With HSE, we obtain for the (100) surface of Pb3SI3Br (P21/m) (ending in I over I and Pb, from the bulk band edges) a surface ionisation energy of 6.59 eV.